Calculated properties

r2SCAN+DMFT at 600 K with a fixed double counting predicts that Fe5DyB2 (space group Immm) (remark: 4f levels left out) has a T$_{vis}$ of a 10 nm metal film from DMFT of 22 %, a paramagnetic gap from the DMFT optics calculation of 0.0 eV, a DMFT optical spectral weight below 0.5 eV relative to band theory of 70 %, an absorption coefficient at a wavelength of 5000 nm from dynamical mean-field theory of 34.1 per μm, a reflectance at a wavelength of 5000 nm from dynamical mean-field theory of 87 % and an α$_{sol}$ (flat surface, DMFT) of 36.6 %.